- intermetallic Pt8Ga [I4/mmm]: r2SCAN+SOC theoretical E_g 0.0 eV
- CaV(CO3)2 [R-3]: r2SCAN+SOC orbital contribution to the V magnetic moment with spins oriented along the c axis -0.025 μ_B, V orbital moment for magnetization along the a axis -0.027 μ_B
- Mg3SbN [P63/mmc]: DFT-r2SCAN shear modulus 53 GPa, elastic modulus 128 GPa
- Ba2Zr7O16 [R-3], Mn on Zr's site, site 3a at 0 0 0: r2SCAN with HSE06 band edges (3+/2+) thermodynamic transition level below the conduction band edge 4.86 eV, (2+/+) thermodynamic transition level above the valence band edge 0.77 eV, (2+/+) thermodynamic transition level below the conduction band edge 4.65 eV, (+/0) thermodynamic transition level above the valence band edge 0.89 eV, (+/0) thermodynamic transition level below the conduction band edge 4.54 eV
- BiITe/MgAl2Se4 bilayer: HSE06 with r2SCAN's spin-orbit shift theoretical energy gap of MgAl2Se4 2.10 eV, theoretical energy gap of BiITe 1.17 eV
- Y5Au4Zn [P4/mmm]: DFT-r2SCAN average partial charge on yttrium by Bader partitioning 1.69 e, average partial charge on gold by Bader partitioning -1.76 e, average partial charge on zinc by Bader partitioning -1.37 e
- ZrCrP (zirconium chromium phosphide) [I4/mmm]: DFT-r2SCAN Zr-site V_zz -4.89 ×10²¹ V/m², EFG asymmetry (Zr) 0.00, magnitude of e²qQ/h at the Zr site 20.8 MHz, highest-frequency Zr NQR line 6.25 MHz, Cr-site V_zz -5.96 ×10²¹ V/m², EFG asymmetry (Cr) 0.51
- K5CrO4F2 [Amm2]: r2SCAN+SOC total spin magnetisation (μ₀M_spin) 0.05 T
- intermetallic Ti4MnRu5 [P4/mmm]: DFT-r2SCAN shear modulus 111 GPa, elastic modulus 284 GPa, Poisson's ratio ν 0.28, density ρ 8.72 g/cm3, bulk modulus 216 GPa, universal anisotropy 0.19
- half-Heusler TiRhBi: DFT-r2SCAN rms atomic displacement of titanium per Cartesian direction at 0 K 0.043 angstrom, rms atomic displacement of rhodium per Cartesian direction at 0 K 0.035 angstrom, rms atomic displacement of bismuth per Cartesian direction at 0 K 0.030 angstrom
- HfI3 (hafnium(III) iodide) [P63/mcm]: r2SCAN+rVV10 N(E_F) with SOC 0.36 per eV per atom
- MgLa2FeO6 (magnesium lanthanum iron oxide) [R-3]: DFT-PBEsol volume per atom 11 Å3/atom